Calculated properties

r2SCAN+rVV10 run on rhombohedral Ge5Te3SeS (R3m) finished: cell volume (hexagonal axes, 30 atoms) = 745.8 Å³, volume per atom = 24.86 Å³
DFT-PBEsol run on tetragonal Al2InP2Sb (I-4m2) finished: cell volume = 297.6 Å³, number of atoms in the cell = 12
rSCAN run on MgZr3N4 (Pm-3m) finished: cell volume = 93.11 Å³, number of formula units Z = 1
DFT (r2SCAN) run on epsilon-W2C finished: cell volume (9 atoms) = 112.7 Å³
DFT (LDA) run on cubic Be4FeGe (beryllium iron germanide) (F-43m) finished: cell volume = 203.0 Å³, number of atoms in the cell = 24
MS2 run on WMn2 (Fd-3m) finished: cell volume (24 atoms) = 285.9 Å³
DFT (r2SCAN) run on hexagonal Ca10V6O25 (calcium vanadium oxide) (P-6) finished: cell volume (41 atoms) = 587.5 Å³, volume per atom = 14.33 Å³
r2SCAN+rVV10 run on monoclinic In5P3Te3 (Cm) finished: cell volume = 656.7 Å³, number of formula units Z = 2
DFT (r2SCAN) run on orthorhombic AlB3C3 (Pnma) finished: cell volume = 248.6 Å³, number of formula units Z = 4
hybrid DFT (HSE06) run on tetragonal intermetallic HfScCu (P4/mmm) finished: cell volume = 116.2 Å³, number of atoms in the cell = 6
DFT (r2SCAN) run on X2-Y2SiO5 (C2/c) finished: cell volume (Z = 8) = 858.2 Å³
CHGNet 0.3.0 (machine-learned potential) run on Ba4AlFeNb2O12 (Amm2) finished: cell volume (Z = 2) = 546.3 Å³
DFT (r2SCAN) run on orthorhombic Hf2Cr4Ge5 (hafnium chromium germanide) (Ibam) finished: cell volume = 691.7 Å³, number of formula units Z = 4, volume per atom = 15.72 Å³
DFT (r2SCAN) run on cubic Tm3GaC (thulium gallium carbide) (Pm-3m) finished: cell volume = 106.8 Å³, number of formula units Z = 1
DFT-PBEsol run on rhombohedral Zn3Hg2S2Te3 (R3m) finished: cell volume (hexagonal axes, 30 atoms) = 803.1 Å³, volume per atom = 26.77 Å³
DFT (r2SCAN) run on orthorhombic Cs2SnSb2 (cesium tin antimonide) (Ibam) finished: cell volume = 962.0 Å³, number of formula units Z = 4